BaFe2HfO6 in R-3c was studied in PBE+U, where its magnetic moment per formula unit equals 0.00 μB.